First-principles data

Formula & Space group & Case & Theory & Result \\
\hline
Ba2 Bi1 O6 Sb1 & R$\bar{3}$ & - & r2SCAN meta-GGA & lowest q = 0 optical phonon frequency ν$_{opt}$ (minus sign if imaginary) 23.64 cm^-1 \\
Au1 Ba2 P2 & C2/m & - & HSE06 hybrid DFT & calculated energy band gap 0.20 eV \\
Al2 Ir3 Mn1 & P4/mmm & neutral vacancy on the aluminum sublattice, supercell size: 24 atoms & PBEsol+DMFT & max. long-lived d moment (PM state) 3.794 Bohr magnetons; instantaneous d-shell moment (maximum over sites) 3.933 Bohr magnetons \\
Cr2 Mn1 Se4 & Fd$\bar{3}$m & - & r2SCAN meta-GGA & conduction-band effective mass 0.60 m₀ \\